| Compound | Space group | Functional | Remark | Result |
|---|---|---|---|---|
| URhGe | Pnma, orthorhombic | DFT-r2SCAN | - | magnetic moment 0.00 μB per formula unit |
| MgCuO₂ | Pm, monoclinic | DFT-PBE | another spin order may be lower | total spin moment per formula unit 0.68 μB |
| EuAgTeF | P4/nmm, tetragonal | BEEF-vdW | another spin order may be lower | net moment 7.0 μB/formula unit |
| KHgZnF₆ | F4̄3m, cubic | DFT-r2SCAN | the magnetic order is undecided | total magnetic moment 0.27 μB per formula unit |
| Hf₂Co₃Si | P6₃/mmc, hexagonal | DFT-r2SCAN | - | net magnetic moment 0.00 μB/formula unit |
| MgVI₄ | P2/m, monoclinic | r2SCAN+D3(BJ)-ATM | another spin order may be lower | net moment 3.0 μB/formula unit |
| NiVS4 | P-6m2 | DFT (LDA) | - | total magnetic moment 0.00 μB per formula unit |
| V₃O₄ | I4₁32, cubic | DFT-r2SCAN | - | total magnetic moment 0.00 μB/formula unit |